Ni5Zn2Sn (space group I4/mmm); r²SCAN; energy above hull: 22 meV/atom; cohesive energy: 3.86 eV/atom; states at Fermi level: 0.46 per eV per atom; unenhanced Sommerfeld coefficient: 8.72 mJ/(mol K²); density: 9.35 g/cm³; formation energy with spin-orbit coupling: -0.172 eV/atom
Mg5Au2Sn2 (space group Cmce); r²SCAN; energy above hull: 98 meV/atom; cohesive energy: 2.75 eV/atom; states at Fermi level: 0.31 per eV per atom; unenhanced Sommerfeld coefficient: 6.66 mJ/(mol K²); density: 6.34 g/cm³; formation energy with spin-orbit coupling: -0.324 eV/atom
PaSe2S (space group P21/m); r²SCAN+rVV10; energy above hull: 0.0 meV/atom; cohesive energy: 5.27 eV/atom; states at Fermi level: 0.56 per eV per atom; unenhanced Sommerfeld coefficient: 5.32 mJ/(mol K²); density: 7.17 g/cm³; formation energy with spin-orbit coupling: -1.456 eV/atom
Ca3Zr2NbN6 (space group C2/m); r²SCAN; energy above hull: 8 meV/atom; cohesive energy: 6.04 eV/atom; states at Fermi level: 0.17 per eV per atom; unenhanced Sommerfeld coefficient: 4.8 mJ/(mol K²); density: 5.17 g/cm³
V3AuC2 (space group P63/mmc); r²SCAN; energy above hull: 48 meV/atom; cohesive energy: 5.93 eV/atom; states at Fermi level: 0.82 per eV per atom; unenhanced Sommerfeld coefficient: 11.52 mJ/(mol K²); density: 9.15 g/cm³; formation energy with spin-orbit coupling: -0.493 eV/atom
ZnZr4N2S (space group P-6m2); r²SCAN; energy above hull: 88 meV/atom; cohesive energy: 6.05 eV/atom; states at Fermi level: 0.30 per eV per atom; unenhanced Sommerfeld coefficient: 5.76 mJ/(mol K²); density: 6.54 g/cm³
K4Ag3F10 (space group I4/mmm); r²SCAN; energy above hull: 13 meV/atom; cohesive energy: 3.36 eV/atom; states at Fermi level: 0.24 per eV per atom; unenhanced Sommerfeld coefficient: 9.5 mJ/(mol K²); density: 3.93 g/cm³
Y5Ag4Zn (space group P4/mmm); r²SCAN; energy above hull: 0.0 meV/atom; cohesive energy: 3.69 eV/atom; states at Fermi level: 0.60 per eV per atom; unenhanced Sommerfeld coefficient: 14.2 mJ/(mol K²); density: 6.63 g/cm³